First-principles data

C₁₄H₁₈N₄O₄S₂ (P1̄, No. 2) by r²SCAN+rVV10 -> m_h at 10° to the (100) plane normal 14 mₑ, effective mass of holes at an angle of 17° to [011] 42 mₑ
CoSbP (P21/c) by r²SCAN -> m_h* along [101̄] 0.21 mₑ, m_h* along b 0.41 mₑ, m_h* along [101] 1.5 mₑ
Ba8As4Br3Cl (R-3m) by r²SCAN+rVV10 -> m_h* (ab plane) 3.2 mₑ, hole effective mass along the c axis 11 mₑ
Cu₂ZnTiS₄ (I4̄2m, No. 121) by r²SCAN -> m_h* (ab plane) 1.8 mₑ, hole effective mass along the c axis 8.6 mₑ
Ca₄Ta₂O₉ (P2₁/c, No. 14) by r²SCAN -> hole eff. mass (a direction) 8.7 mₑ, hole effective mass perpendicular to the ab plane 17 mₑ, m_h* along b 18 mₑ
Ba₄TbSbO₈ (Cmmm, No. 65) by r²SCAN -> m_h* along b 2.7 mₑ, hole eff. mass (a direction) 15 mₑ, hole effective mass along the c axis 21 mₑ
Cs₂NaBrF₆ (I4/mmm, No. 139) by r²SCAN -> m_h* (ab plane) 3.3 mₑ, hole effective mass along the c axis 5.3 mₑ
SrCo₃O(PO₄)₃ (P2₁/m, No. 11) by r²SCAN+U -> hole eff. mass (7° from ab-plane normal) 23 mₑ, m_h* along b 25 mₑ
Cs₂ZrGe₃O₉ (P6₃/m, No. 176) by r²SCAN -> m_h* (ab plane) 11 mₑ, hole effective mass along the c axis 2.6 mₑ
GeV₂I₆ (C2/m, No. 12) by r²SCAN+U+rVV10 -> m_h* along b 1.3 mₑ, hole mass 10° off the c-axis 1.4 mₑ, m_h at 10° to the (100) plane normal 3.7 mₑ
Rb₄CoO₄ (P1̄, No. 2) by r²SCAN+U -> effective mass of holes at an angle of 12° to [11̄0] 20 mₑ, effective mass of holes at an angle of 21° to [111] 46 mₑ
ordered Mg₀.₂₅Cd₀.₇₅Te (I4̄2m, No. 121) by r²SCAN+rVV10 -> m_h* (ab plane) 0.67 mₑ, hole effective mass along the c axis 0.67 mₑ
Mg5TeSe4 (I-4m2) by r²SCAN+rVV10 -> m_h* (ab plane) 0.50 mₑ
AlCrW₂O₈ (P2/c, No. 13) by r²SCAN+U -> m_h at 21° to the (100) plane normal 10 mₑ, m_h* along b 19 mₑ, effective mass of holes at an angle of 2° to [101̄] 28 mₑ
Li3ScRh2O6 (C2/m) by r²SCAN -> effective mass of holes at an angle of 26° to [101] 2.6 mₑ, m_h* along b 2.7 mₑ, effective mass of holes at an angle of 15° to [101̄] 10 mₑ
C₁₅H₂₀Cl₂SiZr (P1̄, No. 2) by r²SCAN+rVV10 -> m_h* along [11̄0] 10 mₑ
AgIrF₆ (I4̄m2, No. 119) by r²SCAN -> m_h* (ab plane) 3.3 mₑ
Na4SmTm3Te8 (R-3m) by r²SCAN+rVV10 -> m_h* (ab plane) 0.36 mₑ, hole effective mass along the c axis 2.5 mₑ
Ni₁₇O₄(AsO₆)₂(AsO₄)₄ (P2/m, No. 10) by r²SCAN+U -> m_h* along b 4.0 mₑ
C₈H₅NOS₂ (Pna2₁, No. 33) by r²SCAN+rVV10 -> hole effective mass along the c axis 5.3 mₑ, m_h* along b 20 mₑ, hole eff. mass (a direction) 29 mₑ
C2H8INS (P21/c) by r²SCAN+rVV10 -> hole effective mass along the c axis 0.72 mₑ, m_h* along b 27 mₑ
BaOs(PO4)2 (C2/m) by r²SCAN -> hole effective mass along the c axis 4.7 mₑ, m_h* along b 5.0 mₑ, effective hole mass m_h along the reciprocal axis a* 22 mₑ
Cs₂PaSe₃ (Cmcm, No. 63) by r²SCAN+rVV10 -> hole effective mass along the c axis 11 mₑ
Eu(OH)Cl (P6₃mc, No. 186) by r²SCAN -> m_h* (ab plane) 18 mₑ